Calculated properties

orthorhombic InY4Te3 in Cmmm
functional: r2SCAN+rVV10
energy above the hull (EAH): 19 meV per atom
crystal binding energy relative to isolated atoms: 4.79 eV/atom
N(E_F): 0.39 per eV per atom
γ_bare: 7.36 mJ/(mol K²)
volumetric mass density: 6.03 g cm⁻³
energy of formation including the spin-orbit interaction: -1.342 eV/atom

trigonal Hf3VS7Se in P3m1
functional: PBEsol+DMFT
Sommerfeld coefficient: 57.50 mJ/(mol K²)

tetragonal InMgN in P4/nmm
functional: PET-MAD, harmonic, at constant volume, on a structure that the potential relaxed and DFT didn't
constant-volume heat capacity C_V at 298 K (MLIP, harmonic approximation): 60.3 J/(mol K)

monoclinic Au2Cu3Pt2 in C2/m
functional: r²SCAN
energy above the hull (EAH): 68 meV per atom
crystal binding energy relative to isolated atoms: 4.33 eV/atom
N(E_F): 0.36 per eV per atom
γ_bare: 6.02 mJ/(mol K²)
volumetric mass density: 16.01 g cm⁻³
energy of formation including the spin-orbit interaction: -0.061 eV/atom

orthorhombic BaO6 in Pbca
functional: r²SCAN
energy above the hull (EAH): 84 meV per atom
crystal binding energy relative to isolated atoms: 3.55 eV/atom
N(E_F): 0.10 per eV per atom
γ_bare: 1.61 mJ/(mol K²)
volumetric mass density: 3.55 g cm⁻³

orthorhombic Al3Ga3Mg2 in Pmmm
functional: r²SCAN
energy above the hull (EAH): 85 meV per atom
crystal binding energy relative to isolated atoms: 2.85 eV/atom
N(E_F): 0.34 per eV per atom
γ_bare: 6.40 mJ/(mol K²)
volumetric mass density: 4.05 g cm⁻³

tetragonal IrMo in P4/mmm
functional: PET-OMAD-S (machine-learned potential)
wavenumber of the lowest-lying optical phonon at the Brillouin zone centre (negative if imaginary): 144.2 cm^-1
coefficient of linear expansion at 300 K averaged over the three principal axes: 7.441 ppm/K
linear thermal expansion coefficient perpendicular to the c axis at 300 K: 6.126 ppm/K
linear thermal expansion coefficient parallel to the c axis at 300 K: 10.07 ppm/K
overall Grueneisen parameter (T = 300 K): 2.493
heat capacity at 300 K under constant pressure: 48.40 J/(mol K)

non-crystalline Ta75P25
functional: r²SCAN
remark: a learned potential made the glass
phonon contribution to the entropy at 300 K: 4.13 k_B per atom
zero-point energy (ZPE): 33.1 meV per atom